DFT results

Within r²SCAN, NaOsF<sub>8</sub> (P4/nmm, No. 129) is found to have a m* of holes parallel to the (001) plane of 47 m0 and a m*<sub>h</sub>,∥c of 17 m0.
A neutral V<sub>In</sub> center in CoSn-type NiIn (site 2d at 1/3 2/3 0.5, In-rich) was studied in r²SCAN, where its defect formation energy (no ionic relaxation) equals 2.64 eV and its change in total magnetic moment equals 0.0 μB.
CuBSeS (Cc, No. 9) was studied in HSE06, where its computed direct band gap equals 2.37 eV and its computed band gap with SOC equals 2.36 eV.
C<sub>6</sub>H<sub>20</sub>CuN<sub>10</sub> (P-1, No. 2) was studied in r2SCAN+rVV10, where its energy above hull (E<sub>hull</sub>) equals 189 meV/atom, its E<sub>coh</sub> equals 4.01 eV per atom and its theoretical density equals 1.65 g/cm³.
Within HSE06+D3(BJ), Nb<sub>3</sub>SBr<sub>7</sub> (P3m1, No. 156) is found to have a computed minimum vertical band gap of 1.636 eV.
Within r²SCAN, BaPdIn<sub>2</sub> (Cmcm, No. 63) is found to have an unscreened Drude ħω_p of 3.88 eV, a smallest eigenvalue of the unscreened plasma frequency tensor of 3.68 eV, a lowest plasmon energy ħω_pl of 10.15 eV, a −Re(ε)/Im(ε) at a wavelength of 633 nm of 0.22, an absorptance averaged over the solar spectrum in the opaque limit of 41 % and a VLT (10 nm film) of 33 %.
C13H9BrF3N (P21/m) was studied in r2SCAN+rVV10, where its mean C Bader volume equals 8.9 Å3, its mean H Bader volume equals 6.3 Å3, its mean N Bader volume equals 14.9 Å3, its mean Br Bader volume equals 34.3 Å3 and its mean F Bader volume equals 15.6 Å3.
YRu2Ge3 (Cmcm) was studied in r²SCAN, where its imaginary dielectric function ε<sub>2</sub> (interband only) at 3 eV equals 15 and its imaginary dielectric function ε<sub>2</sub> (interband only) at 5 eV equals 11.
YPS (Pnma, No. 62) was studied in r²SCAN, where its electron–LO-phonon coupling constant α<sub>e</sub> equals 0.546, its conduction-band polaron binding energy equals 18 meV and its average ħω_LO equals 32 meV.
Within r2SCAN+U+rVV10, Sr<sub>4</sub>Mn<sub>2</sub>NCl<sub>9</sub> (I-42m, No. 121) is found to have a theoretical density of 3.23 g/cm³ and an energy relative to the most stable decomposition products of 47 meV/atom.
Ti<sub>5</sub>NiZn<sub>4</sub> (P4/mmm, No. 123) was studied in r²SCAN, where its ρλ along the worst axis equals 21.5 ×10⁻¹⁶ Ω m² and its spin polarization of the current equals -4 %.
the PbTiO<sub>3</sub>/CaSnO<sub>3</sub> heterojunction on LaAl<sub>0.5</sub>Ga<sub>0.5</sub>O<sub>3</sub>(001) was studied in a dielectric-dependent hybrid+SOC, where its valence-band edge of PbTiO<sub>3</sub> above that of CaSnO<sub>3</sub> equals 2.10 eV, its computed band gap E<sub>g</sub> of PbTiO<sub>3</sub> equals 2.24 eV and its computed band gap E<sub>g</sub> of CaSnO<sub>3</sub> equals 5.40 eV.